DFT results

MgCd$_{2}$HgSe$_{4}$ (space group No. 121), (001)-plane biaxial strain: +2.4%, cell clamped out of plane by HSE06 → lowest optical phonon frequency at Γ (imaginary shown as negative) 40.92 cm⁻¹